Computed values

Compound, Space group, Theory, Remark, Result
VWNi2B2, P21/m, DFT-PBE, -, total spin moment 0.00 μB per formula unit
MnSb2F8, "C2/m, no. 12", r2SCAN+U+rVV10, -, total magnetic moment 0.00 μB per formula unit
Sn2ZnSb2, "C2, no. 5", r2SCAN+rVV10, -, magnetic moment 0.00 μB per formula unit
brownmillerite-type GaMnCa2O5, "Ima2, no. 46", DFT (r2SCAN), -, total spin moment per formula unit 4.00 μB
Pd2IrTh, "P4/mmm, no. 123", DFT-PBEsol, -, total magnetic moment 0.00 μB/formula unit
Ir6UGe6, "P6/mmm, no. 191", PBEsol+SOC, not the ground state, M_tot per f.u. 1.62 μB
LiLuSiO4 (lithium lutetium silicate), "I-4, no. 82", DFT (r2SCAN), -, total spin moment 0.00 μB/formula unit
Pr2CaS3, "P-3m1, no. 164", hybrid DFT (HSE06), another spin order may be lower, total magnetic moment 4.28 μB/formula unit
RuYO4, "P21/c, no. 14", hybrid DFT (HSE06), -, net magnetic moment 0.00 μB per formula unit
K2ZrO3, C2/m, DFT (r2SCAN), -, total spin moment 0.00 μB/formula unit
Ga4ZnP4S, "Imm2, no. 44", r2SCAN+rVV10, -, magnetic moment 0.00 μB per formula unit
AgPd3, "Pmm2, no. 25", DFT (r2SCAN), -, magnetic moment per formula unit 0.2 μB
FeMnY2O6, "P21/c, no. 14", DFT (r2SCAN), -, total spin moment 1.0 μB/formula unit
D024 Pt3Ti, -, DFT (r2SCAN), -, net moment 0.00 μB/formula unit
MnLuRbS3, "Cmcm, no. 63", r2SCAN+rVV10, -, magnetic moment 0.00 μB/formula unit
CoCs2F5, "P4/mmm, no. 123", DFT-PBEsol, -, M_tot per f.u. 0.00 μB
Rb2PdCl4, P4/mmm, HSEsol, -, total spin moment per formula unit 0.00 μB
YReC2, P63/mmc, DFT (r2SCAN), -, total spin moment 0.00 μB per formula unit
Ni2MoO5, P-1, r2SCAN+U, the magnetic order is undecided, magnetic moment 2.0 μB/formula unit
BiTiS2, "P-6m2, no. 187", WC, -, net magnetic moment 0.19 μB/formula unit
Co2Ni3, I4/mmm, DFT (r2SCAN), -, net moment per formula unit 5.88 μB
SnCdCu2O4, "C2, no. 5", TASK, another spin order may be lower, net magnetic moment 0.99 μB/formula unit
NbTiN2, "P63/mmc, no. 194", DFT (r2SCAN), the magnetic order is undecided, magnetic moment 0.18 μB per formula unit
Ni2PtCo3, "P3m1, no. 156", LAK, another spin order may be lower, M_tot per f.u. 7.41 μB